Calculated properties

Crystal & Symmetry & Method & Result \\
\hline
Mg5Rh4Pt & P4/mmm & DFT (r2SCAN) & volume of the unit cell (Z = 1) 148.6 Å³ \\
As2 F2 Ge1 O4 & No. 2 & DFT-PBE & volume of the unit cell 348.7 Å³; number of atoms in the cell 18; volume per atom 19.37 Å³ \\
Ag1 N4 Na1 Ta2 & No. 82 & HSE12s & volume of the unit cell 242.4 Å³; number of atoms in the cell 16 \\
HfO2 & P42/nmc & DFT-PBEsol & volume of the unit cell (6 atoms) 65.38 Å³ \\
In8GaBi2 & Immm & PET-OMAD-S (machine-learned potential) & volume of the unit cell (Z = 2) 589.2 Å³; volume per atom 26.78 Å³ \\
Co9 Fe1 Mn2 & No. 123 & SevenNet-0 (machine-learned potential) & volume of the unit cell (12 atoms) 130.0 Å³; volume per atom 10.83 Å³ \\
calcium indium oxide & No. 14 & r²SCANh & volume of the unit cell 774.5 Å³; number of atoms in the cell 56 \\
BaPt2InGa & P4/nmm & DFT (r2SCAN) & volume of the unit cell 224.9 Å³; number of atoms in the cell 10 \\
EuGe3 & P63/mmc & DFT (r2SCAN) & volume of the unit cell (8 atoms) 173.9 Å³ \\
MnNiP & P4/mmm & r²SCAN+rVV10 & volume of the unit cell (3 atoms) 45.87 Å³; volume per atom 15.29 Å³ \\
Cu2 Sc1 & No. 139 & DFT (r2SCAN) & volume of the unit cell 88.98 Å³; number of atoms in the cell 6 \\
GdMnGe & Pnma & DFT (r2SCAN) & volume of the unit cell 245.3 Å³; number of formula units Z 4 \\